InGaAlAs3 (Cm) by PBE0@PBE → calculated band gap 1.93 eV